DFT results

U2Co21B6 (Fm-3m) / r²SCAN / states at the Fermi level per eV per atom of its element (U 6d): 0.18 / states at the Fermi level per eV per atom of its element (U 5f): 0.68 / states at the Fermi level per eV per atom of its element (Co 3d): 0.98 / states at the Fermi level per eV per atom of its element (B 2p): 0.10
Li5Mg2Ag5 (C2/m) / r²SCAN / states at the Fermi level per eV per atom of its element (Ag 4d): 0.028
AuAs3Te4 (I4/mmm) / r2SCAN+rVV10 / states at the Fermi level per eV per atom of its element (Au 5d): 0.18 / states at the Fermi level per eV per atom of its element (As 4s): 0.031 / states at the Fermi level per eV per atom of its element (As 4p): 0.47 / states at the Fermi level per eV per atom of its element (Te 5s): 0.038 / states at the Fermi level per eV per atom of its element (Te 5p): 0.35
Mg7Ga5Sn (Imm2) / r²SCAN / states at the Fermi level per eV per atom of its element (Ga 4s): 0.12 / states at the Fermi level per eV per atom of its element (Ga 4p): 0.42 / states at the Fermi level per eV per atom of its element (Sn 5s): 0.077 / states at the Fermi level per eV per atom of its element (Sn 5p): 0.56
Y2MoRu3 (R-3m) / r²SCAN / states at the Fermi level per eV per atom of its element (Y 4d): 0.33 / states at the Fermi level per eV per atom of its element (Mo 4d): 0.59 / states at the Fermi level per eV per atom of its element (Ru 4d): 0.78
Y4Ru3Rh (Pmmm) / r²SCAN / states at the Fermi level per eV per atom of its element (Y 4d): 0.37 / states at the Fermi level per eV per atom of its element (Ru 4d): 0.55 / states at the Fermi level per eV per atom of its element (Rh 4d): 0.34
Hf2AlSi3 (Amm2) / r²SCAN / states at the Fermi level per eV per atom of its element (Hf 5d): 0.46 / states at the Fermi level per eV per atom of its element (Al 3p): 0.11 / states at the Fermi level per eV per atom of its element (Si 3p): 0.094
CuMg14MnO16 (Pmmm) / r2SCAN+U / states at the Fermi level per eV per atom of its element (Cu 3d): 1.10 / states at the Fermi level per eV per atom of its element (Mn 3d): 0.35 / states at the Fermi level per eV per atom of its element (O 2p): 0.050
Gd4IrCd (F-43m) / r²SCAN / states at the Fermi level per eV per atom of its element (Gd 5d): 0.58 / states at the Fermi level per eV per atom of its element (Gd 4f): 0.020 / states at the Fermi level per eV per atom of its element (Ir 5d): 0.12 / states at the Fermi level per eV per atom of its element (Cd 4d): 0.010
TiTa (P4/mmm) / r²SCAN / states at the Fermi level per eV per atom of its element (Ti 3d): 1.41 / states at the Fermi level per eV per atom of its element (Ta 5d): 0.96
Y3CBi (P4/mbm) / r²SCAN / states at the Fermi level per eV per atom of its element (Y 4d): 0.87 / states at the Fermi level per eV per atom of its element (C 2p): 0.11 / states at the Fermi level per eV per atom of its element (Bi 6s): 0.031 / states at the Fermi level per eV per atom of its element (Bi 6p): 0.060
YMg2Ag2Sn2 (R-3m) / r²SCAN / states at the Fermi level per eV per atom of its element (Y 4d): 0.68 / states at the Fermi level per eV per atom of its element (Ag 4d): 0.029 / states at the Fermi level per eV per atom of its element (Sn 5s): 0.017 / states at the Fermi level per eV per atom of its element (Sn 5p): 0.29
Ba2Au3InGa4 (P-4m2) / r²SCAN / states at the Fermi level per eV per atom of its element (Ba 5d): 0.59 / states at the Fermi level per eV per atom of its element (Au 5d): 0.10 / states at the Fermi level per eV per atom of its element (In 5s): 0.043 / states at the Fermi level per eV per atom of its element (In 5p): 0.26 / states at the Fermi level per eV per atom of its element (Ga 4s): 0.050 / states at the Fermi level per eV per atom of its element (Ga 4p): 0.58
NbSi (P212121) / r²SCAN / states at the Fermi level per eV per atom of its element (Nb 4d): 0.55 / states at the Fermi level per eV per atom of its element (Si 3p): 0.12
V2Mo3 (R-3m) / r²SCAN / states at the Fermi level per eV per atom of its element (V 3d): 0.69 / states at the Fermi level per eV per atom of its element (Mo 4d): 0.32
TlFe2SnO6 (P1) / r2SCAN+U / states at the Fermi level per eV per atom of its element (Tl 6s): 0.005 / states at the Fermi level per eV per atom of its element (Tl 6p): 0.001 / states at the Fermi level per eV per atom of its element (Fe 3d): 0.21 / states at the Fermi level per eV per atom of its element (Sn 5s): 0.002 / states at the Fermi level per eV per atom of its element (Sn 5p): 0.001 / states at the Fermi level per eV per atom of its element (O 2p): 0.008